* Tl2PbSe2O8 (R-3m, rhombohedral): r2SCAN+rVV10 shifted to the HSE06 gap onset of direct absorption at 1 per μm 5.06 eV, calculated onset above band gap 0.20 eV, onset of direct absorption at 10 per μm 5.14 eV, direct absorption at 589 nm 0.00 per μm, efficiency of an ideal solar cell 0.5 μm thick by direct absorption 0.0 %
* FrOH·H2O (Amm2, orthorhombic): r2SCAN shifted to the HSE06 gap onset of direct absorption at 1 per μm 5.79 eV, calculated onset above band gap 0.42 eV, onset of direct absorption at 10 per μm 7.16 eV, direct absorption at 589 nm 0.00 per μm, efficiency of an ideal solar cell 0.5 μm thick by direct absorption 0.0 %
* Na3LiHf2O6 (C2/m): r2SCAN shifted to the HSE06 gap onset of direct absorption at 1 per μm 6.83 eV, calculated onset above band gap 0.30 eV, onset of direct absorption at 10 per μm 7.10 eV, direct absorption at 589 nm 0.00 per μm, efficiency of an ideal solar cell 0.5 μm thick by direct absorption 0.0 %
* Pb2SrBaBr8 (Pmmm, orthorhombic): r2SCAN shifted to the HSE06 gap + spin-orbit coupling onset of direct absorption at 1 per μm 3.20 eV, calculated onset above band gap 0.12 eV, onset of direct absorption at 10 per μm 3.72 eV, direct absorption at 589 nm 0.00 per μm, efficiency of an ideal solar cell 0.5 μm thick by direct absorption 2.9 %
* NaPbIF2 (Cmcm): r2SCAN shifted to the HSE06 gap + spin-orbit coupling onset of direct absorption at 1 per μm 3.55 eV, calculated onset above band gap 0.32 eV, onset of direct absorption at 10 per μm 3.86 eV, direct absorption at 589 nm 0.00 per μm, efficiency of an ideal solar cell 0.5 μm thick by direct absorption 1.1 %
* Cs2ReBr5F (I4mm): r2SCAN+rVV10 shifted to the HSE06 gap onset of direct absorption at 1 per μm 3.21 eV, calculated onset above band gap 0.35 eV, onset of direct absorption at 10 per μm 3.25 eV, direct absorption at 589 nm 0.00 per μm, efficiency of an ideal solar cell 0.5 μm thick by direct absorption 2.0 %
* C13H9ClFNO (Cc, monoclinic): r2SCAN+rVV10 shifted to the HSE06 gap onset of direct absorption at 1 per μm 4.70 eV, calculated onset above band gap 0.09 eV, onset of direct absorption at 10 per μm 4.72 eV, direct absorption at 589 nm 0.00 per μm, efficiency of an ideal solar cell 0.5 μm thick by direct absorption 0.0 %
* NpSrK2F8 (Pmmm, orthorhombic): r2SCAN shifted to the HSE06 gap onset of direct absorption at 1 per μm 4.40 eV, calculated onset above band gap 0.41 eV, onset of direct absorption at 10 per μm 7.33 eV, direct absorption at 589 nm 0.00 per μm, efficiency of an ideal solar cell 0.5 μm thick by direct absorption 0.0 %
* Sr2MgO6H6 (P2_1/c, monoclinic): r2SCAN shifted to the HSE06 gap onset of direct absorption at 1 per μm 6.46 eV, calculated onset above band gap 0.07 eV, onset of direct absorption at 10 per μm 7.30 eV, direct absorption at 589 nm 0.00 per μm, efficiency of an ideal solar cell 0.5 μm thick by direct absorption 0.0 %
* Mn3NiMgO8 (R-3m, rhombohedral): r2SCAN+U shifted to the HSE06 gap onset of direct absorption at 1 per μm 3.39 eV, calculated onset above band gap 0.16 eV, onset of direct absorption at 10 per μm 3.76 eV, direct absorption at 589 nm 0.00 per μm, efficiency of an ideal solar cell 0.5 μm thick by direct absorption 1.6 %
* K2NaIrBr6 (R-3): r2SCAN+rVV10 shifted to the HSE06 gap onset of direct absorption at 1 per μm 3.08 eV, calculated onset above band gap 0.20 eV, onset of direct absorption at 10 per μm 4.36 eV, direct absorption at 589 nm 0.00 per μm, efficiency of an ideal solar cell 0.5 μm thick by direct absorption 3.8 %
* Mn9Zn3O16 (P-4m2, tetragonal): r2SCAN+U shifted to the HSE06 gap onset of direct absorption at 1 per μm 2.92 eV, calculated onset above band gap 0.15 eV, onset of direct absorption at 10 per μm 3.53 eV, direct absorption at 589 nm 0.00 per μm, efficiency of an ideal solar cell 0.5 μm thick by direct absorption 5.7 %
* PuH2CP2O6 (C2/m): r2SCAN shifted to the HSE06 gap onset of direct absorption at 1 per μm 3.21 eV, calculated onset above band gap 0.14 eV, onset of direct absorption at 10 per μm 4.49 eV, direct absorption at 589 nm 0.00 per μm, efficiency of an ideal solar cell 0.5 μm thick by direct absorption 2.8 %
* ZnNaCsCl4 (P2_1/m, monoclinic): r2SCAN+rVV10 shifted to the HSE06 gap onset of direct absorption at 1 per μm 6.06 eV, calculated onset above band gap 0.08 eV, onset of direct absorption at 10 per μm 6.83 eV, direct absorption at 589 nm 0.00 per μm, efficiency of an ideal solar cell 0.5 μm thick by direct absorption 0.0 %
* Zn2BO4H (P2_1, monoclinic): r2SCAN shifted to the HSE06 gap onset of direct absorption at 1 per μm 5.42 eV, calculated onset above band gap 0.44 eV, onset of direct absorption at 10 per μm 6.31 eV, direct absorption at 589 nm 0.00 per μm, efficiency of an ideal solar cell 0.5 μm thick by direct absorption 0.0 %
* InBeNaF4 (P2_1/m, monoclinic): r2SCAN+rVV10 shifted to the HSE06 gap onset of direct absorption at 1 per μm 4.25 eV, calculated onset above band gap 0.37 eV, onset of direct absorption at 10 per μm 4.26 eV, direct absorption at 589 nm 0.00 per μm, efficiency of an ideal solar cell 0.5 μm thick by direct absorption 0.0 %
* C8H11FN6O7 (Cc, monoclinic): r2SCAN+rVV10 shifted to the HSE06 gap onset of direct absorption at 1 per μm 3.63 eV, calculated onset above band gap 0.09 eV, onset of direct absorption at 10 per μm 4.18 eV, direct absorption at 589 nm 0.00 per μm, efficiency of an ideal solar cell 0.5 μm thick by direct absorption 0.4 %
* LaK2CsCl6 (R3, rhombohedral): r2SCAN+rVV10 shifted to the HSE06 gap onset of direct absorption at 1 per μm 6.77 eV, calculated onset above band gap 0.13 eV, onset of direct absorption at 10 per μm 6.83 eV, direct absorption at 589 nm 0.00 per μm, efficiency of an ideal solar cell 0.5 μm thick by direct absorption 0.0 %
* ZrCu3Cs2F12 (P2_1/m, monoclinic): r2SCAN shifted to the HSE06 gap onset of direct absorption at 1 per μm 4.23 eV, calculated onset above band gap 0.09 eV, onset of direct absorption at 10 per μm 5.66 eV, direct absorption at 589 nm 0.00 per μm, efficiency of an ideal solar cell 0.5 μm thick by direct absorption 0.0 %
* ThMnBr6 (P-31m, trigonal): r2SCAN+U+rVV10 shifted to the HSE06 gap onset of direct absorption at 1 per μm 4.40 eV, calculated onset above band gap 0.50 eV, onset of direct absorption at 10 per μm 4.72 eV, direct absorption at 589 nm 0.00 per μm, efficiency of an ideal solar cell 0.5 μm thick by direct absorption 0.0 %
* chlorspodiosite (Ca2PO4Cl): r2SCAN shifted to the HSE06 gap onset of direct absorption at 1 per μm 7.16 eV, calculated onset above band gap 0.14 eV, onset of direct absorption at 10 per μm 8.13 eV, direct absorption at 589 nm 0.00 per μm, efficiency of an ideal solar cell 0.5 μm thick by direct absorption 0.0 %
* Nb2Mn4O9 (P-3c1, trigonal): r2SCAN+U shifted to the HSE06 gap onset of direct absorption at 1 per μm 3.58 eV, calculated onset above band gap 0.06 eV, onset of direct absorption at 10 per μm 3.82 eV, direct absorption at 589 nm 0.00 per μm, efficiency of an ideal solar cell 0.5 μm thick by direct absorption 0.9 %
* Ti4La4BaO15 (P3c1, trigonal): r2SCAN shifted to the HSE06 gap onset of direct absorption at 1 per μm 4.57 eV, calculated onset above band gap 0.03 eV, onset of direct absorption at 10 per μm 4.87 eV, direct absorption at 589 nm 0.00 per μm, efficiency of an ideal solar cell 0.5 μm thick by direct absorption 0.0 %
* AgGaS2O8 (C2/m, monoclinic): r2SCAN shifted to the HSE06 gap onset of direct absorption at 1 per μm 5.96 eV, calculated onset above band gap 0.98 eV, onset of direct absorption at 10 per μm 7.96 eV, direct absorption at 589 nm 0.00 per μm, efficiency of an ideal solar cell 0.5 μm thick by direct absorption 0.0 %
* EuCl2 (Pnma): r2SCAN+rVV10 shifted to the HSE06 gap onset of direct absorption at 1 per μm 3.48 eV, calculated onset above band gap 0.11 eV, onset of direct absorption at 10 per μm 4.32 eV, direct absorption at 589 nm 0.00 per μm, efficiency of an ideal solar cell 0.5 μm thick by direct absorption 1.3 %
* calcium zirconate (Pnma, orthorhombic): r2SCAN shifted to the HSE06 gap onset of direct absorption at 1 per μm 5.43 eV, calculated onset above band gap 0.21 eV, onset of direct absorption at 10 per μm 5.73 eV, direct absorption at 589 nm 0.00 per μm, efficiency of an ideal solar cell 0.5 μm thick by direct absorption 0.0 %
* CoRaP2O7 (P-1, triclinic): r2SCAN+U shifted to the HSE06 gap onset of direct absorption at 1 per μm 5.32 eV, calculated onset above band gap 0.37 eV, direct absorption at 589 nm 0.00 per μm, efficiency of an ideal solar cell 0.5 μm thick by direct absorption 0.0 %
* (C4H8O2S2)(C4H6O4) (P-1, triclinic): r2SCAN+rVV10 shifted to the HSE06 gap onset of direct absorption at 1 per μm 6.14 eV, calculated onset above band gap 0.10 eV, onset of direct absorption at 10 per μm 6.96 eV, direct absorption at 589 nm 0.00 per μm, efficiency of an ideal solar cell 0.5 μm thick by direct absorption 0.0 %
* AgB4O6F (C2, monoclinic): r2SCAN shifted to the HSE06 gap onset of direct absorption at 1 per μm 6.22 eV, calculated onset above band gap 0.72 eV, onset of direct absorption at 10 per μm 8.19 eV, direct absorption at 589 nm 0.00 per μm, efficiency of an ideal solar cell 0.5 μm thick by direct absorption 0.0 %
* Ta4CaO11 (P6_322, hexagonal): r2SCAN shifted to the HSE06 gap onset of direct absorption at 1 per μm 5.23 eV, calculated onset above band gap 0.08 eV, onset of direct absorption at 10 per μm 5.42 eV, direct absorption at 589 nm 0.00 per μm, efficiency of an ideal solar cell 0.5 μm thick by direct absorption 0.0 %
* GaDyTl2I6 (R3, rhombohedral): r2SCAN+rVV10 shifted to the HSE06 gap (remark: 4f levels left out) onset of direct absorption at 1 per μm 3.34 eV, calculated onset above band gap 0.15 eV, onset of direct absorption at 10 per μm 3.46 eV, direct absorption at 589 nm 0.00 per μm, efficiency of an ideal solar cell 0.5 μm thick by direct absorption 2.0 %
* Ba3Cu2Sc2O5S2 (I4/mmm): r2SCAN shifted to the HSE06 gap onset of direct absorption at 1 per μm 3.44 eV, calculated onset above band gap 0.46 eV, onset of direct absorption at 10 per μm 4.04 eV, direct absorption at 589 nm 0.00 per μm, efficiency of an ideal solar cell 0.5 μm thick by direct absorption 1.5 %